[PBEsol] FeCo₄Pt [F4̄3m]: E_f = 0.05 eV atom⁻¹
[r²SCAN] SmZnGa [P6₃/mmc]: V_zz(Zn) = 7.82 ×10²¹ V/m², EFG asymmetry (Zn) = 0.00, abs(C_Q) for Zn = 23.1 MHz, frequency of the uppermost Zn NQR line = 6.92 MHz, V_zz(Ga) = 3.61 ×10²¹ V/m², EFG asymmetry (Ga) = 0.00
[r²SCAN+rVV10] BaHf₄S₈ [R3̄m], (101̄1) facet, terminated by 2 S over 2 Hf: vacuum work function = 5.10 eV
[r²SCAN + spin-orbit coupling] SrCuTeF [P4/nmm]: undoped electrical conductivity over relaxation time along the a axis at 900 K = 0.00024 ×10¹⁸ per Ω m s, c-axis electrical conductivity per relaxation time σ/τ of the undoped material at 900 K = 2.9e-05 ×10¹⁸ per Ω m s
[r²SCAN+U] spinel MgCo₂O₄, T/K = 300: lattice contribution to the thermal conductivity = 69 W/(m·K), isotopically pure κ_ph = 70 W/(m·K), lattice contribution to the thermal conductivity with 100 nm grains = 25 W/(m·K), thermal diffusivity of the lattice = 23 mm²/s, constant-volume volumetric heat capacity ρc_v = 2.95 MJ/(m³ K), mode-heat-capacity-weighted average anharmonic linewidth as a percentage of frequency = 0.38
[GAM] NbAl₅ [Cm]: computed energy gap = 0.00 eV
[HSE06] InAlN2 [Pmc21], Mg on Al's site (remark: further charges may be stable): acceptor ionization energy (-/0) = 0.33 eV, E_CBM - E(-/0) = 2.17 eV
[r²SCAN+U] EuCuTeF [P4/nmm]: avg. spin mag. moment per Eu (own + induced) = 6.99 μB
[PBEsol] HfZr₃O [Pm3̄m]: mean atomic volume = 18.1 Å³/atom
[r²SCAN] SrCaGaGeN [P21/m]: shear modulus of elasticity = 38.2 GPa, elastic modulus (E) = 93.7 GPa, Poisson's ratio σ = 0.23, D_calc = 4.33 g/cm^3, modulus of hydrostatic compression = 54.7 GPa, A^U = 0.51
[r²SCAN+U] Cu₂V₃(P₅TeO₂₀)(PO₄) [P1]: bandgap pressure coefficient α_P = 4.2 meV/GPa, computed volumetric deformation potential of the energy gap = -0.36 eV, computed volume deformation potential of the minimum direct band gap = -0.33 eV, logarithmic derivative of the magnetic moment with respect to volume = 0.03, modulus of hydrostatic compression = 86.8 GPa
[r²SCAN] Ta₃AlC₂ MAX phase, V_Al[0] defect, Al-rich chemical potentials: formation energy = 3.20 eV
[PBEsol] Hg₃Zn₂Te₅ [R3m]: lowest zone-center optical phonon frequency (negative if imaginary) = 17.91 cm⁻¹, κ_lat ⊥ c at 300 K = 1.724 W/(m·K)
[PBEsol] LiYSi [P6₃/mmc]: magnetic moment = 0.00 μ_B/atom
[HSE06] Mg₄Ta₂O₉ [P3c1]: computed minimum direct band gap = 6.00 eV, computed E_gap with SO coupling = 5.75 eV
[r²SCAN+rVV10] TlBiCuCl₆ [C2]: magnetic moment = 0.00 μ_B/atom
[r²SCAN] TiNi₂Ga₅ [I4/mmm] (remark: metallic, and in good metals electrons carry most of the heat): Pugh ratio (K/G) = 1.85, speed of sound (longitudinal) = 5.39 km/s, shear wave velocity = 3.02 km/s, average sound velocity = 3.37 km/s, θ_Debye = 419 K, amorphous limit of the lattice thermal conductivity = 1.1 W/(m·K)
[r²SCAN+U] RbLi₂CeBr₆ [R3̄]: occupied Br 4p band centre relative to the VBM = -2.37 eV
[r²SCAN+rVV10] Ca₂MgBi₂ [Ibam]: V_zz(Ca) = 1.45 ×10²¹ V/m², EFG asymmetry (Ca) = 0.71, abs(C_Q) for Ca = 1.44 MHz, frequency of the uppermost Ca NQR line = 0.291 MHz, V_zz(Mg) = 0.53 ×10²¹ V/m², EFG asymmetry (Mg) = 0.70
[r²SCAN+rVV10] C₈H₇ClO₃ [P2₁]: computed minimum direct band gap = 4.13 eV
[SCAN+rVV10] Tl₂VF₆ [Fm3̄m]: magnetic moment = 0.11 μ_B/atom
[r²SCAN] Y₄MgS₇ [Cm]: electronic band gap at the r2SCAN level without SOC = 1.35 eV
[r²SCAN + spin-orbit coupling] SrCaAl₂Si₂N₆ [P1]: spin splitting ΔE_VB = 1 meV, SOC-induced conduction-band spin splitting = 0.00 meV
[rVV10] Y2CBr2 [R-3m], +1.2% shear strain between [11-20] and [0001] (remark: without LO-TO splitting): ω_max(Γ) = 488 cm⁻¹